Calculated properties

BaBi$_2$ [C2/m] | r2SCAN+SOC | energy relative to the P21/m structure 74.81 meV/atom